{"formula": "Na3IrCl7", "sg": "Cm", "xc": "r2SCAN+rVV10", "mean electron mass [m_e]": 8.00}